Ca₂BiTaO₆ (space group #11)
functional: r2SCAN meta-GGA
Bi 6s orbital occupancy per atom: 1.7
occupied Bi 6s band centre relative to the VBM: -8.75 eV
Bi 6p orbital occupancy per atom: 1.3
occupied Bi 6p band centre relative to the VBM: -5.20 eV
Ta 5d orbital occupancy per atom: 2.4
occupied Ta 5d band centre relative to the VBM: -5.26 eV